DFT results

When fcc Ca is calculated with DFT-PBEsol, the conventional cell volume (4 atoms) is 162.7 Å³. When α-AgAlO2 is calculated with PET-OMat-S+D3(BJ) (machine-learned potential), the conventional cell volume (hexagonal axes, 12 atoms) is 132.7 Å³. When BaFe2S3 (space group Cmcm) is calculated with DFT-PBE (remark: doubtful), the conventional cell volume (Z = 4) is 484.6 Å³. We ran r2SCAN+rVV10 on Cs2CuTaS4 (space group Fddd) and found that its conventional cell volume is 1927 Å³ and its number of atoms in the cell is 64. We ran r2SCAN+U on Mn2OF2 (space group C2/c) and found that its conventional cell volume is 251.6 Å³ and its number of atoms in the cell is 20. We ran PET-OMat-S (machine-learned potential) on Ti2TaNbC3 (space group R3m) and found that its conventional cell volume (hexagonal axes, Z = 3) is 254.0 Å³. When xenotime YbPO4 is calculated with r2SCAN+rVV10, the conventional cell volume (24 atoms) is 275.3 Å³. We ran DFT-r2SCAN on Cr8Co (space group I4/mmm) and found that its conventional cell volume is 227.2 Å³ and its number of formula units Z is 2. When Ba2PdGaSi2 (space group Pmm2) is calculated with optB88-vdW, the conventional cell volume (6 atoms) is 159.7 Å³ and the volume per atom is 26.61 Å³. We ran DFT-r2SCAN on Ir3Si2 (space group P-3m1) and found that its conventional cell volume is 70.55 Å³ and its number of atoms in the cell is 5. When Ti3WN2 (space group Imma) is calculated with DFT-PBEsol, the conventional cell volume is 287.7 Å³, the number of atoms in the cell is 24 and the volume per atom is 11.99 Å³. We ran DFT-r2SCAN on MgInAlS4 (space group R3m) and found that its conventional cell volume (hexagonal axes) is 475.9 Å³, its number of formula units Z is 3 and its volume per atom is 22.66 Å³.